Simulation summary

BeCo₂₃O₂₄ [P1] | hybrid DFT (HSE06) | unit cell volume (Z = 1): 558.7 Å³ | volume per atom: 11.64 Å³
AuInLiSn [F4̄3m] | DFT (LDA) | unit cell volume: 310.7 Å³ | number of atoms in the cell: 16
CeSi [Pnma] | r2SCAN+rVV10 | cell volume V: 193.0 Å³ | number of formula units Z: 4
CuLi₅S₃ [Cccm] | DFT (r2SCAN) | volume of the unit cell: 537.5 Å³ | number of atoms in the cell: 36
CaSi₂Zn₂ [P6₃/mmc] | DFT (LDA) | volume of the unit cell: 188.9 Å³ | number of formula units Z: 2 | volume per atom: 18.89 Å³
BaN₄SrTiZr [P4mm] | DFT (r2SCAN) | unit cell volume: 131.4 Å³ | number of formula units Z: 1 | volume per atom: 16.42 Å³
Mo₅Sc [P4/mmm] | SOGGA | unit cell volume: 95.65 Å³ | number of formula units Z: 1 | volume per atom: 15.94 Å³
CuPPdTe₂ [Cmc2₁] | MACE-MPA-0 (machine-learned potential) | volume of the conventional unit cell (Z = 4): 451.8 Å³
BCa₂Ni₆Si [R3̄m] | DFT (r2SCAN) | unit cell volume (hexagonal axes, 30 atoms): 418.8 Å³
DyGa₃InTi₂ [Fmm2] | PET-OMat-S (machine-learned potential) | volume of the conventional unit cell (28 atoms): 528.8 Å³
Hf₃N₈Ta₅ [Amm2] | WC | volume of the conventional unit cell (Z = 2): 347.1 Å³
MoN₂Zn [R3m] | DFT (r2SCAN) | conventional cell volume (hexagonal axes, Z = 3): 117.8 Å³ | volume per atom: 9.820 Å³
AlGaN₂ [P4̄m2] | PET-MAD-S 1.6 (machine-learned potential) | unit-cell volume: 87.25 Å³ | number of atoms in the cell: 8
hexagonal close-packed Lu | SevenNet-0 (machine-learned potential) | unit cell volume: 59.08 Å³ | number of atoms in the cell: 2
Co₈Pt [I4/mmm] | DFT (r2SCAN) | cell volume V: 205.7 Å³ | number of atoms in the cell: 18
Ti2V2Cu [Fmmm] | DFT-PBEsol | cell volume (20 atoms): 279.9 Å³ | volume per atom: 13.99 Å³
Ca₅Mg₄Y [P4/mmm] | DFT (r2SCAN) | unit-cell volume (10 atoms): 327.1 Å³ | volume per atom: 32.71 Å³
CoGe₃Hf₃ [C2/m] | DFT (r2SCAN) | unit cell volume (28 atoms): 471.8 Å³
B₂Fe₂MnPt [Cmm2] | SevenNet-l3i5 (machine-learned potential) | cell volume V (24 atoms): 238.2 Å³
Co₂InTi [Fm3̄m] | DFT (r2SCAN) (remark: doubtful) | volume of the conventional unit cell (Z = 4): 221.5 Å³
B₂Fe [P6/mmm] | BLYP (remark: doubtful: it relaxed to a cell whose proportions differ from the given one's by over 8%) | conventional cell volume (3 atoms): 23.11 Å³
RuSi₂V₅ [P4̄m2] | DFT (r2SCAN) | unit-cell volume (Z = 1): 101.5 Å³ | volume per atom: 12.69 Å³
scheelite DyO₄V | DFT (r2SCAN) | volume of the conventional unit cell: 281.8 Å³ | number of formula units Z: 4 | volume per atom: 11.74 Å³
BaCd₂SrZn₂ [P3̄m1] | DFT (r2SCAN) | cell volume: 175.5 Å³ | number of formula units Z: 1